Calculated properties

TlLuSe₂ (space group R-3m), 300 K by r2SCAN+rVV10 → median phonon MFP for thermal transport 9.8 nm, median speed of heat-carrying phonons 1.5 km/s, median τ of heat-carrying phonons 7.3 ps
Mg₃RuRh₂Sn₃ (space group P-62m) by r2SCAN → 4d-projected local density of states at the Fermi level per eV per ruthenium atom 0.66, 4d-projected local density of states at the Fermi level per eV per rhodium atom 0.43, 5s-projected local density of states at the Fermi level per eV per tin atom 0.054, 5p-projected local density of states at the Fermi level per eV per tin atom 0.39